Simulation summary

* monoclinic Ba2 C3 (space group No. 12): r2SCAN+rVV10 unit cell volume 204.2 Å³, number of formula units Z 2
* Na2MgSnS4 (space group I-4): r²SCAN conventional cell volume 409.1 Å³, number of formula units Z 2
* rhombohedral Pd2 Ru1 Sc4 Zn1 (space group No. 166): MACE-MPA-0 (machine-learned potential) conventional cell volume (hexagonal axes, Z = 3) 427.5 Å³, volume per atom 17.81 Å³
* cubic Co8 Mn3 Si5 (space group No. 221): r²SCAN volume of the unit cell (16 atoms) 172.6 Å³